At the r2SCAN+U level, As1 Mn2 O7 P1 (space group Cm, no. 8) shows a stiffness matrix element C44 of 65.9 GPa, a stiffness matrix element C55 of 51.4 GPa, a stiffness matrix element C66 of 35.5 GPa, a stiffness matrix element C15 of 15.4 GPa, a stiffness matrix element C25 of 21.8 GPa and a stiffness matrix element C35 of 12.4 GPa.
At the r2SCAN level, HfZr2Ag (space group P4/mmm) shows a stiffness matrix element C11 of 179 GPa, a stiffness matrix element C12 of 51.8 GPa, a stiffness matrix element C13 of 86.5 GPa, a stiffness matrix element C33 of 146 GPa, a stiffness matrix element C44 of 69.4 GPa and a stiffness matrix element C66 of 34.8 GPa.
According to r2SCAN, Mg7 Y3 (space group C2/m, no. 12) has a stiffness matrix element C44 of 19.7 GPa, a stiffness matrix element C55 of 32.3 GPa, a stiffness matrix element C66 of 38.2 GPa, a stiffness matrix element C15 of 19.0 GPa, a stiffness matrix element C25 of -8.1 GPa and a stiffness matrix element C35 of -10.8 GPa.
At the r2SCAN+rVV10 level, CsAuTe3 (space group C2/c) shows a stiffness matrix element C44 of 5.1 GPa, a stiffness matrix element C55 of 13.2 GPa, a stiffness matrix element C66 of 10.1 GPa, a stiffness matrix element C15 of -5.9 GPa, a stiffness matrix element C25 of 4.3 GPa and a stiffness matrix element C35 of -7.9 GPa.
At the r2SCAN level, Mg8 Rh1 Zn2 (space group C2/m, no. 12) shows a stiffness matrix element C11 of 86.2 GPa, a stiffness matrix element C12 of 18.0 GPa, a stiffness matrix element C13 of 32.2 GPa, a stiffness matrix element C22 of 103 GPa, a stiffness matrix element C23 of 37.7 GPa and a stiffness matrix element C33 of 98.8 GPa.
According to r2SCAN, Gd16 In4 Ir4 O1 (space group F-43m, no. 216) has a stiffness matrix element C11 of 112 GPa, a stiffness matrix element C12 of 47.3 GPa and a stiffness matrix element C44 of 29.8 GPa.
At the r2SCAN+rVV10 level, C14H14N2NiO5S2 (space group P-1, no. 2) shows a stiffness matrix element C11 of 23.6 GPa, a stiffness matrix element C12 of 10.0 GPa, a stiffness matrix element C13 of 10.8 GPa, a stiffness matrix element C22 of 27.4 GPa, a stiffness matrix element C23 of 16.2 GPa and a stiffness matrix element C33 of 21.2 GPa.
At the r2SCAN level, Be1 Eu1 O5 Sm2 (space group P2_1/c, no. 14) shows a stiffness matrix element C46 of 5.5 GPa.
According to r2SCAN+rVV10, C6H6NO8PrS (space group P-1, no. 2) has a stiffness matrix element C45 of -5.3 GPa, a stiffness matrix element C46 of -0.8 GPa and a stiffness matrix element C56 of -0.3 GPa.
According to r2SCAN+U, O6 Sc1 Ta1 V2 (space group R3, no. 146) has a stiffness matrix element C15 of 5.4 GPa.
At the r2SCAN level, F6 Pt1 Sc1 (space group P-1, no. 2) shows a stiffness matrix element C44 of 35.4 GPa, a stiffness matrix element C55 of 45.0 GPa, a stiffness matrix element C66 of 22.7 GPa, a stiffness matrix element C14 of 18.9 GPa, a stiffness matrix element C15 of -3.9 GPa and a stiffness matrix element C16 of 4.7 GPa.
At the r2SCAN level, Ge3 Ir4 La2 Nb1 (space group P-4m2, no. 115) shows a stiffness matrix element C11 of 214 GPa, a stiffness matrix element C12 of 141 GPa, a stiffness matrix element C13 of 134 GPa, a stiffness matrix element C33 of 224 GPa, a stiffness matrix element C44 of 59.0 GPa and a stiffness matrix element C66 of 68.6 GPa.
According to r2SCAN, Rh4 Ru1 (space group R-3m, no. 166) has a stiffness matrix element C11 of 557 GPa, a stiffness matrix element C12 of 179 GPa, a stiffness matrix element C13 of 149 GPa, a stiffness matrix element C33 of 574 GPa, a stiffness matrix element C44 of 151 GPa and a stiffness matrix element C14 of -35.7 GPa.
According to r2SCAN, Ir1 Pd2 Sc4 Sn1 (space group R-3m, no. 166) has a stiffness matrix element C11 of 168 GPa, a stiffness matrix element C12 of 107 GPa, a stiffness matrix element C13 of 79.4 GPa, a stiffness matrix element C33 of 189 GPa, a stiffness matrix element C44 of 34.7 GPa and a stiffness matrix element C14 of -1.2 GPa.
According to r2SCAN, Ge2 Pt7 Sc1 (space group I4/mmm, no. 139) has a stiffness matrix element C11 of 289 GPa, a stiffness matrix element C12 of 179 GPa, a stiffness matrix element C13 of 163 GPa, a stiffness matrix element C33 of 273 GPa, a stiffness matrix element C44 of 64.2 GPa and a stiffness matrix element C66 of 112 GPa.
At the r2SCAN+rVV10 level, C4H4Li2O6 (dilithium tartrate) (space group C222_1, no. 20) shows a stiffness matrix element C44 of 8.1 GPa, a stiffness matrix element C55 of 20.5 GPa and a stiffness matrix element C66 of 15.0 GPa.
According to r2SCAN, In1 Pt9 Zn2 (space group P4/mmm, no. 123) has a stiffness matrix element C11 of 294 GPa, a stiffness matrix element C12 of 201 GPa, a stiffness matrix element C13 of 197 GPa, a stiffness matrix element C33 of 290 GPa, a stiffness matrix element C44 of 93.5 GPa and a stiffness matrix element C66 of 98.9 GPa.
According to r2SCAN, tetragonal yttrium oxide fluoride (space group P4/nmm, no. 129) (remark: elastically unstable) has a stiffness matrix element C11 of 167 GPa, a stiffness matrix element C12 of 18.1 GPa, a stiffness matrix element C13 of 83.0 GPa, a stiffness matrix element C33 of 197 GPa, a stiffness matrix element C44 of -32.4 GPa and a stiffness matrix element C66 of 62.0 GPa.
According to r2SCAN+U and HSE06, Mn1 O7 Y3 (space group C222_1, no. 20) has a stiffness matrix element C44 of 99.2 GPa, a stiffness matrix element C55 of 97.2 GPa and a stiffness matrix element C66 of 82.1 GPa.
At the r2SCAN+rVV10 level, Ce1 Cs1 F1 S2 (space group P2_1/m, no. 11) shows a stiffness matrix element C11 of 34.0 GPa, a stiffness matrix element C12 of 20.8 GPa, a stiffness matrix element C13 of 21.7 GPa, a stiffness matrix element C22 of 76.7 GPa, a stiffness matrix element C23 of 19.9 GPa and a stiffness matrix element C33 of 30.5 GPa.
According to r2SCAN, Ba1 Ga3 Ru2 (space group Cmcm, no. 63) has a stiffness matrix element C11 of 122 GPa, a stiffness matrix element C12 of 60.0 GPa, a stiffness matrix element C13 of 70.1 GPa, a stiffness matrix element C22 of 132 GPa, a stiffness matrix element C23 of 120 GPa and a stiffness matrix element C33 of 158 GPa.
According to r2SCAN, Nb1 Ni1 V1 (space group Amm2, no. 38) has a stiffness matrix element C11 of 359 GPa, a stiffness matrix element C12 of 142 GPa, a stiffness matrix element C13 of 150 GPa, a stiffness matrix element C22 of 327 GPa, a stiffness matrix element C23 of 148 GPa and a stiffness matrix element C33 of 311 GPa.
At the r2SCAN level, Zr3NiIrPtAl3 (space group P-6) shows a stiffness matrix element C11 of 251 GPa, a stiffness matrix element C12 of 94.3 GPa, a stiffness matrix element C13 of 146 GPa, a stiffness matrix element C33 of 194 GPa and a stiffness matrix element C44 of 102 GPa.
According to r2SCAN+rVV10, Ba2 Mg2 P3 (space group C2/m, no. 12) has a stiffness matrix element C11 of 111 GPa, a stiffness matrix element C12 of 24.3 GPa, a stiffness matrix element C13 of 24.8 GPa, a stiffness matrix element C22 of 99.5 GPa, a stiffness matrix element C23 of 32.0 GPa and a stiffness matrix element C33 of 87.6 GPa.
According to r2SCAN+rVV10, C14H6CaCuN2O8 (space group P2_1/c, no. 14) has a stiffness matrix element C44 of 5.2 GPa, a stiffness matrix element C55 of 17.3 GPa, a stiffness matrix element C66 of 16.2 GPa, a stiffness matrix element C15 of -8.8 GPa, a stiffness matrix element C25 of -4.1 GPa and a stiffness matrix element C35 of -8.1 GPa.
According to r2SCAN, BiCoSe (space group Pmn21) has a stiffness matrix element C44 of 75.4 GPa, a stiffness matrix element C55 of 50.5 GPa and a stiffness matrix element C66 of 62.0 GPa.
At the r2SCAN level, Ge1 O5 Sn1 Sr1 (space group C2/c, no. 15) (remark: elastically unstable) shows a stiffness matrix element C46 of 28.8 GPa.
According to r2SCAN, Sc1 Sn2 Y1 (space group Pmc2_1, no. 26) has a stiffness matrix element C44 of 37.3 GPa, a stiffness matrix element C55 of 67.0 GPa and a stiffness matrix element C66 of 29.9 GPa.
According to r2SCAN, Al1 Pb2 Zr5 (space group I4/mcm, no. 140) has a stiffness matrix element C11 of 196 GPa, a stiffness matrix element C12 of 84.5 GPa, a stiffness matrix element C13 of 59.2 GPa, a stiffness matrix element C33 of 170 GPa, a stiffness matrix element C44 of 47.0 GPa and a stiffness matrix element C66 of 67.3 GPa.
According to r2SCAN, Ba2 O7 Sb2 (space group Imma, no. 74) has a stiffness matrix element C11 of 249 GPa, a stiffness matrix element C12 of 107 GPa, a stiffness matrix element C13 of 69.4 GPa, a stiffness matrix element C22 of 217 GPa, a stiffness matrix element C23 of 93.8 GPa and a stiffness matrix element C33 of 246 GPa.
According to r2SCAN, La2 O1 S2 (space group P2_1/c, no. 14) has a stiffness matrix element C44 of 38.8 GPa, a stiffness matrix element C55 of 28.9 GPa, a stiffness matrix element C66 of 45.2 GPa, a stiffness matrix element C15 of -4.7 GPa, a stiffness matrix element C25 of 0.7 GPa and a stiffness matrix element C35 of -1.3 GPa.
At the r2SCAN level, RbSc(SeO3)2 (space group P63mc) shows a stiffness matrix element C11 of 143 GPa, a stiffness matrix element C12 of 47.2 GPa, a stiffness matrix element C13 of 18.4 GPa, a stiffness matrix element C33 of 26.4 GPa and a stiffness matrix element C44 of 13.3 GPa.